GGA-PBE predicts that hexagonal PtGe (#186) has a cell volume V of 86.33 Å³ and a number of formula units Z of 2.
TM predicts that rhombohedral Ti2CuAl3 (#166) has a conventional cell volume (hexagonal axes) of 268.0 Å³ and a number of formula units Z of 3.
GGA-PBEsol gives orthorhombic Ti4Co3Ni (#38) a unit cell volume (16 atoms) of 206.9 Å³ and a volume per atom of 12.93 Å³.
r2SCAN+D3(BJ) gives monoclinic POF (#4) a volume of the unit cell of 93.06 Å³ and a number of atoms in the cell of 6.
r²SCAN gives palmierite-type Sr3V2O8 a conventional cell volume (hexagonal axes, 39 atoms) of 548.0 Å³.
GGA-PBEsol gives hexagonal ZnS (#186) a cell volume V (28 atoms) of 538.0 Å³.
MACE-MPA-0 (machine-learned potential) gives rhombohedral Pb2HfTiO6 (#160) a unit cell volume (hexagonal axes) of 411.9 Å³ and a number of formula units Z of 3.
r²SCAN gives tetragonal TiCo4Ga3 (#139) a unit-cell volume (Z = 2) of 191.8 Å³.
r2SCAN+rVV10+SOC gives monoclinic CdGe2Cl6 (#12) a volume of the conventional unit cell of 451.1 Å³ and a number of atoms in the cell of 18.
GGA-PBE gives LaNiGe (P21/c) a unit cell volume of 249.5 Å³ and a number of atoms in the cell of 12.
r²SCAN predicts that LaB2O4Cl (P-1) has a unit-cell volume of 216.6 Å³ and a number of atoms in the cell of 16.
r²SCAN predicts that rock-salt HfN (Fm-3m) has a volume of the conventional unit cell (8 atoms) of 91.81 Å³.
LAK gives ZrRu2Si (Fm-3m) a volume of the conventional unit cell (16 atoms) of 243.4 Å³.
SCAN predicts that cubic LiCo2Ge (#225) has a unit cell volume (Z = 4) of 167.7 Å³ and a volume per atom of 10.48 Å³.
r²SCAN predicts that trigonal CaHf2Ir3 (#164) has a unit cell volume (6 atoms) of 108.0 Å³.
r2SCAN+rVV10 predicts that monoclinic Sn6SbSe3S2 (#12) has a cell volume V of 629.5 Å³, a number of atoms in the cell of 24 and a volume per atom of 26.23 Å³.
GGA-PBEsol gives orthorhombic Al3N2P (#44) a volume of the conventional unit cell of 156.9 Å³, a number of formula units Z of 2 and a volume per atom of 13.07 Å³.
GGA-PBEsol gives tetragonal rutile VO2 a cell volume (Z = 2) of 57.76 Å³ and a volume per atom of 9.626 Å³.
r²SCAN predicts that monoclinic AgAl3Te5 (#4) has a unit cell volume of 569.0 Å³ and a number of atoms in the cell of 18.
TM predicts that rhombohedral Y2SH4 (#166) has a volume of the conventional unit cell (hexagonal axes, 21 atoms) of 245.4 Å³ and a volume per atom of 11.69 Å³.
r2SCAN+rVV10 gives triclinic C6H16Cl6N4O4Re (#2) a unit cell volume of 423.6 Å³ and a number of formula units Z of 1.
r²SCAN predicts that tetragonal Ni47PdCu16 (#139) has a volume of the conventional unit cell (128 atoms) of 1379 Å³.
Hartree-Fock gives orthorhombic Sr2Mg4BiSb3 (#38) a unit cell volume of 656.8 Å³ and a number of formula units Z of 2.
GGA-PBEsol gives hexagonal CdTe (#180) (remark: doubtful) a cell volume V (Z = 3) of 182.2 Å³.
r2SCAN+D3(BJ) predicts that W2Ti2S5Te3 (Cm) has a volume of the unit cell (24 atoms) of 508.6 Å³.
r²SCAN predicts that orthorhombic ScIn3Bi2O4 (#38) has a volume of the unit cell of 376.9 Å³, a number of formula units Z of 2 and a volume per atom of 18.84 Å³.
HSE gives tetragonal RuNi2Ge3 (#123) a unit cell volume (Z = 1) of 77.01 Å³.
PET-OMat-S (machine-learned potential) gives monoclinic TiZrO4 (#12) a unit cell volume (24 atoms) of 327.3 Å³.
MACE-MPA-0 (machine-learned potential) gives rhombohedral MgLu4Pd2Zn (#166) a unit-cell volume (hexagonal axes) of 522.0 Å³, a number of formula units Z of 3 and a volume per atom of 21.75 Å³.
HSE gives monoclinic Na2TeBr3Cl3 (#8) a unit cell volume (18 atoms) of 583.4 Å³.
PET-MAD-S 1.6+D3(BJ) (machine-learned potential) gives rock-salt CaSe (Fm-3m) a cell volume V of 205.8 Å³ and a number of formula units Z of 4.
SevenNet-0 (machine-learned potential) gives rhombohedral GdCuF6 (#166) a unit cell volume (hexagonal axes, 24 atoms) of 274.1 Å³.